Simulation summary

At the r2SCAN+rVV10 level, Cl6 Cu1 K2 Li1 (#14) shows a calculated direct gap Eg^dir of 0.64 eV.